Computed values

## Pt$_{6}$HfO$_{8}$ [Fm$\bar{3}$m, #225]
r²SCAN with the gap of HSE06, with independent particles results
imaginary refractive index k of the film at 248 nm: 1.23
n (film, λ = 248 nm): 2.55

## LiPb$_{3}$O$_{6}$ [R3, #146]
r²SCAN, with independent particles results
imaginary refractive index k of the film at 248 nm: 0.96
n (film, λ = 248 nm): 1.97

## Bi$_{2}$MgSnO$_{6}$ [R3, #146]
r²SCAN with the gap of HSE06, with independent particles results
imaginary refractive index k of the film at 248 nm: 0.74
n (film, λ = 248 nm): 3.03